- CaMgGe in P-62m, holes: HSE06 with spin–orbit coupling Seebeck coefficient at 900 K and a carrier concentration of 1e+18 cm⁻³ -80 μV K⁻¹, Seebeck coefficient at 900 K and a carrier concentration of 1e+19 cm⁻³ 164 μV K⁻¹, Seebeck coefficient at 900 K and a carrier concentration of 1e+20 cm⁻³ 200 μV K⁻¹, Seebeck coefficient at 900 K and a carrier concentration of 1e+21 cm⁻³ 98 μV K⁻¹
- Sr2Ag5Al3 in No. 72: r²SCAN N(EF) 0.38 per eV per atom
- RbTiO(PO4) in Pna21: optB88-vdW modulus of elasticity in shear (isotropic) 51.8 GPa, polycrystalline elastic modulus E 129 GPa, Poisson coefficient ν in the isotropic approximation 0.249, elastic constant C11 159 GPa, elastic constant C12 42.8 GPa, elastic constant C13 47.5 GPa
- YAcFe2O6 in No. 8: r2SCAN+U main component Vzz of the EFG tensor at Y -4.95 ×10²¹ V/m², asymmetry parameter of the electric field gradient at Y 0.78, main component Vzz of the EFG tensor at Fe -1.31 ×10²¹ V/m², asymmetry parameter of the electric field gradient at Fe 0.29, main component Vzz of the EFG tensor at Ac -30.4 ×10²¹ V/m², asymmetry parameter of the electric field gradient at Ac 0.51
- Cs2UIBr5 in No. 107: r2SCAN+U main component Vzz of the EFG tensor at Cs -1.45 ×10²¹ V/m², asymmetry parameter of the electric field gradient at Cs 0.15, Cs quadrupolar coupling constant CQ (absolute value) 0.121 MHz, highest-frequency Cs NQR line 0.026 MHz, main component Vzz of the EFG tensor at I 10.2 ×10²¹ V/m², asymmetry parameter of the electric field gradient at I 0.02
- Li2CdSnSe2Te2 in No. 5: GGA-PBEsol frequency of the lowest Γ-point optical mode (negative values denote imaginary frequencies) 42.50 1/cm
- V3W3Mo in No. 2: r²SCAN main component Vzz of the EFG tensor at Mo -1.85 ×10²¹ V/m², asymmetry parameter of the electric field gradient at Mo 0.19, Mo quadrupolar coupling constant CQ (absolute value) 0.983 MHz, highest-frequency Mo NQR line 0.293 MHz
- BaRhGe in No. 129: r2SCAN+rVV10 mean atomic volume 28.2 Å^3/atom
- AlB3NP3 in No. 6: r²SCAN enthalpy of formation -0.20 eV atom⁻¹
- Li3Rh2PaS6 in No. 12: r²SCAN site-resolved magnetic moment (Rh) 0.51 Bohr magnetons, site-resolved magnetic moment (Pa) 0.43 Bohr magnetons
- Pd3Se in No. 71: r²SCAN N(EF) 0.73 per eV per atom
- LiSrCuF6 in No. 149, +0.75% uniaxial strain parallel to [1-100]: HSE frequency of the lowest Γ-point optical mode (negative values denote imaginary frequencies) 94.62 1/cm
- HSeF in No. 1: r2SCAN+rVV10 enthalpy of formation -1.03 eV atom⁻¹
- (30-1)-oriented Cr2TiTe4 surface in No. 12: r²SCAN E_vac − EF 4.86 eV
- K2MgH3F in No. 71, ε_biax = +1% in the (001) plane: LDA mean atomic volume 14.6 Å^3/atom
- LuTaO4 in I41/a: r2SCAN shifted to the HSE06 gap direct absorption onset at α = 1 μm⁻¹ 6.29 eV, calculated absorption threshold measured from the band-gap energy 0.25 eV, direct absorption onset at α = 10 μm⁻¹ 6.40 eV, direct absorption coefficient at 589 nm 0.00 per μm, photovoltaic efficiency limit of a 0.5 μm film from direct optical transitions 0.0 %
- monoclinic Cu2GeS3 in Cc, holes: HSE06 with spin–orbit coupling Seebeck coefficient at 600 K and a carrier concentration of 1e+18 cm⁻³ 649 μV K⁻¹, Seebeck coefficient at 600 K and a carrier concentration of 1e+19 cm⁻³ 452 μV K⁻¹, Seebeck coefficient at 600 K and a carrier concentration of 1e+20 cm⁻³ 263 μV K⁻¹, Seebeck coefficient at 600 K and a carrier concentration of 1e+21 cm⁻³ 112 μV K⁻¹
- Ag3ZrBr8 in No. 166: r2SCAN+rVV10 site-resolved magnetic moment (Ag) 0.12 Bohr magnetons
- Ti2Co in No. 139, +1.2% uniaxial strain parallel to [110]: r²SCAN average DOS within approximately ±0.2 eV of the Fermi level 0.770 states/eV per atom, average band velocity magnitude at EF 3.359 10⁵ m/s, spin polarization near EF 3.36 %, maximum site-projected spin moment 1.253 Bohr magnetons, strain energy Es 0.836 meV per atom, stress along the uniaxial loading direction (positive for tension) 2.072 GPa
- Ba2MnF6 in No. 164: r2SCAN+U shifted to the HSE06 gap direct absorption onset at α = 1 μm⁻¹ 6.32 eV, calculated absorption threshold measured from the band-gap energy 0.38 eV, direct absorption onset at α = 10 μm⁻¹ 9.12 eV, direct absorption coefficient at 589 nm 0.00 per μm, photovoltaic efficiency limit of a 0.5 μm film from direct optical transitions 0.0 %
- stannite Cu2ZnGeS4 in No. 121: HSE06+D3 mean atomic volume 18.1 Å^3/atom
- ordered Mg0.5Cd0.5Te in No. 26, lithium atom occupying a magnesium lattice site (Li_Mg), in the growth limit that most favours this defect: r2SCAN+rVV10 with HSE06 band edges formation energy with the Fermi level at midgap 0.18 eV
- InB3N4 in No. 115: GGA-PBEsol frequency of the lowest Γ-point optical mode (negative values denote imaginary frequencies) 148.5 1/cm
- Ni2B in I4/mcm: PBE+D3 enthalpy of formation -0.33 eV atom⁻¹ [observed: formation enthalpy -63.8 kJ/mol (tetragonal, 298 K)]
- La2EuGe2S8 in Cc: r2SCAN+rVV10 site-resolved magnetic moment (Eu) 6.83 Bohr magnetons
- Co3Pd2Ga8 in No. 65: r²SCAN N(EF) 0.28 per eV per atom
- LaAuInGa2 in No. 44: r2SCAN+SOC (remark: doubtful: it includes the strain energy of another functional's geometry) enthalpy of formation -0.70 eV atom⁻¹
- BaScGa2 in No. 123: r²SCAN 4p orbital population per Ga atom (occupied states) 2.6, Ga 4p-band center vs. EF (occupied states) -1.93 eV
- LuGeS in No. 129: HSE mean atomic volume 19.9 Å^3/atom
- Hf2N2S in No. 164, oxygen atom occupying a nitrogen lattice site (O_N): r2SCAN with HSE06 band edges (remark: further charges may be stable) (+/0) level relative to the valence band maximum 1.75 eV, donor ionization energy (+/0) 0.01 eV
- SrSnGeO5 in C2/c, at 300 K: r²SCAN phononic part of the thermal conductivity 4.2 W/(m·K), phonon thermal conductivity of the isotopically pure crystal 4.3 W/(m·K), polycrystalline lattice thermal conductivity (100 nm grain size) 3.1 W/(m·K), thermal diffusivity of the lattice 1.8 mm²/s, isochoric heat capacity per unit volume 2.32 MJ/(m³ K), Cv-weighted anharmonic phonon linewidth as % of frequency 2.3
- BiMnGeO5 in C2/c: HSE largest sphere-integrated Mn moment magnitude 3.32 Bohr magnetons